Calculated properties

According to r²SCAN+rVV10, orthorhombic BaAg2AsTe4 [I222, no. 23] has a minimum arsenic–tellurium bond distance d_min of 2.69 angstrom, a minimum silver–tellurium bond distance d_min of 2.73 angstrom and a minimum barium–tellurium bond distance d_min of 3.57 angstrom.

At the r²SCAN level, cubic Y3Os4Ge13 [Pm-3n, no. 223] shows a minimum osmium–germanium bond distance d_min of 2.49 angstrom, a nearest-neighbour Ge–Ge distance of 2.60 angstrom and a minimum yttrium–osmium bond distance d_min of 3.19 angstrom.

According to r²SCAN+rVV10, triclinic C15H9ClN4O [P-1, no. 2] has a minimum carbon–chlorine bond distance d_min of 1.74 angstrom.

At the r²SCAN+U level, monoclinic Ca2ScUO6 [P21/c, no. 14] shows a minimum scandium–oxygen bond distance d_min of 2.11 angstrom, a minimum uranium–oxygen bond distance d_min of 2.14 angstrom and a minimum calcium–oxygen bond distance d_min of 2.33 angstrom.

At the r²SCAN+rVV10 level, monoclinic BaCuBr3 [P21/c, no. 14] shows a minimum copper–bromine bond distance d_min of 2.39 angstrom and a minimum barium–bromine bond distance d_min of 3.28 angstrom.

According to r²SCAN+U, triclinic NaAg2UCl8 [P-1, no. 2] has a minimum silver–chlorine bond distance d_min of 2.51 angstrom, a minimum uranium–chlorine bond distance d_min of 2.52 angstrom and a minimum sodium–chlorine bond distance d_min of 2.66 angstrom.

At the r²SCAN level, rhombohedral Cr2RuN [R3m, no. 160] shows a minimum chromium–nitrogen bond distance d_min of 1.98 angstrom and a minimum chromium–ruthenium bond distance d_min of 2.61 angstrom.

According to r²SCAN, tetragonal Ba2CaGa3Sn4 [P-4m2, no. 115] has a minimum gallium–tin bond distance d_min of 2.79 angstrom, a minimum calcium–tin bond distance d_min of 3.08 angstrom and a minimum barium–gallium bond distance d_min of 3.69 angstrom.

At the r²SCAN level, orthorhombic YSc2PuO8 [Cmmm, no. 65] shows a minimum plutonium–oxygen bond distance d_min of 1.97 angstrom, a minimum scandium–oxygen bond distance d_min of 2.01 angstrom and a minimum yttrium–oxygen bond distance d_min of 2.18 angstrom.

At the r²SCAN level, tetragonal Sr2Rh3CuZn4 [P-4m2, no. 115] shows a minimum copper–zinc bond distance d_min of 2.50 angstrom, a minimum rhodium–zinc bond distance d_min of 2.50 angstrom and a minimum strontium–rhodium bond distance d_min of 3.23 angstrom.

According to r²SCAN, cubic Nb2MnFe [Fm-3m, no. 225] has a minimum niobium–iron bond distance d_min of 2.65 angstrom and a minimum niobium–manganese bond distance d_min of 2.65 angstrom.

According to r²SCAN+U, Ba2MnZrO6 [Fm-3m] has a minimum manganese–oxygen bond distance d_min of 1.94 angstrom, a minimum zirconium–oxygen bond distance d_min of 2.10 angstrom and a minimum barium–oxygen bond distance d_min of 2.86 angstrom.

At the r²SCAN+rVV10 level, rhombohedral ordered Hg0.8Zn0.2Te [R3m, no. 160] shows a minimum zinc–tellurium bond distance d_min of 2.64 angstrom and a minimum mercury–tellurium bond distance d_min of 2.81 angstrom.

According to r²SCAN, orthorhombic NiSn [Pbam, no. 55] has a minimum nickel–tin bond distance d_min of 2.52 angstrom and a nearest-neighbour Ni–Ni distance of 2.59 angstrom.

At the r²SCAN level, ZrNb2AlB8 [P6/mmm] shows a nearest-neighbour B–B distance of 1.77 angstrom, a minimum aluminum–boron bond distance d_min of 2.40 angstrom, a minimum niobium–boron bond distance d_min of 2.43 angstrom and a minimum zirconium–boron bond distance d_min of 2.53 angstrom.

According to r²SCAN+rVV10, monoclinic C7H3BaNO4 [C2/c, no. 15] has a minimum carbon–hydrogen bond distance d_min of 1.08 angstrom, a minimum carbon–oxygen bond distance d_min of 1.25 angstrom, a minimum carbon–nitrogen bond distance d_min of 1.33 angstrom, a nearest-neighbour C–C distance of 1.39 angstrom and a minimum barium–oxygen bond distance d_min of 2.69 angstrom.

At the r²SCAN+U level, cubic CaCu3Ni4O12 [Im-3, no. 204] shows a minimum copper–oxygen bond distance d_min of 1.84 angstrom, a minimum nickel–oxygen bond distance d_min of 1.92 angstrom and a minimum calcium–oxygen bond distance d_min of 2.55 angstrom.

According to r²SCAN, tetragonal Ir2MnAl [P4/mmm, no. 123] has a minimum iridium–aluminum bond distance d_min of 2.61 angstrom and a minimum iridium–manganese bond distance d_min of 2.61 angstrom.

According to r²SCAN, trigonal Sr3Al2ZrO8 [P-3m1, no. 164] has a minimum aluminum–oxygen bond distance d_min of 1.69 angstrom, a minimum zirconium–oxygen bond distance d_min of 2.08 angstrom and a minimum strontium–oxygen bond distance d_min of 2.24 angstrom.

According to r²SCAN, tetragonal MgPt2In [P4/mmm, no. 123] has a minimum magnesium–platinum bond distance d_min of 2.82 angstrom and a minimum platinum–indium bond distance d_min of 2.82 angstrom.

At the r²SCAN level, Fr3NbF8 [I-42m] shows a minimum niobium–fluorine bond distance d_min of 2.00 angstrom and a minimum francium–fluorine bond distance d_min of 2.99 angstrom.

According to r²SCAN, monoclinic Cs2Ni2PaS4 [C2/m, no. 12] has a minimum nickel–sulfur bond distance d_min of 2.30 angstrom, a minimum protactinium–sulfur bond distance d_min of 2.65 angstrom and a minimum cesium–sulfur bond distance d_min of 3.38 angstrom.

According to r²SCAN, orthorhombic Ca2Ag2Si [Immm, no. 71] has a minimum silver–silicon bond distance d_min of 2.67 angstrom and a minimum calcium–silver bond distance d_min of 3.09 angstrom.

According to r²SCAN+rVV10, triclinic (N2H6)(BF4)2 [P-1, no. 2] has a minimum nitrogen–hydrogen bond distance d_min of 1.03 angstrom and a minimum boron–fluorine bond distance d_min of 1.39 angstrom.

According to r²SCAN+rVV10, monoclinic MgIBr [P21/m, no. 11] has a minimum magnesium–bromine bond distance d_min of 2.68 angstrom and a minimum magnesium–iodine bond distance d_min of 2.90 angstrom.

According to r²SCAN, rhombohedral Ti2NbFe9 [R-3m, no. 166] has a nearest-neighbour Fe–Fe distance of 2.38 angstrom, a minimum titanium–iron bond distance d_min of 2.76 angstrom and a minimum niobium–iron bond distance d_min of 2.78 angstrom.

At the r²SCAN level, orthorhombic Sc6Ir5Pd [Cmmm, no. 65] shows a minimum scandium–iridium bond distance d_min of 2.78 angstrom and a minimum scandium–palladium bond distance d_min of 2.80 angstrom.

According to r²SCAN, orthorhombic Y2Pt2Si3 [Cmcm, no. 63] has a nearest-neighbour Si–Si distance of 2.33 angstrom, a minimum platinum–silicon bond distance d_min of 2.44 angstrom and a minimum yttrium–silicon bond distance d_min of 2.91 angstrom.

According to r²SCAN, tetragonal ScRh2In [P4/mmm, no. 123] has a minimum rhodium–indium bond distance d_min of 2.77 angstrom and a minimum scandium–rhodium bond distance d_min of 2.77 angstrom.

According to r²SCAN+rVV10, Ga3ZrI7 [Cm] has a minimum zirconium–iodine bond distance d_min of 2.84 angstrom and a minimum gallium–iodine bond distance d_min of 2.87 angstrom.

According to r²SCAN+rVV10, RbHI [C2/m] has a nearest-neighbour H–H distance of 0.75 angstrom, a minimum rubidium–hydrogen bond distance d_min of 3.05 angstrom and a minimum hydrogen–iodine bond distance d_min of 3.09 angstrom.

At the r²SCAN level, cubic ScCu5 [F-43m, no. 216] shows a nearest-neighbour Cu–Cu distance of 2.40 angstrom and a minimum scandium–copper bond distance d_min of 2.83 angstrom.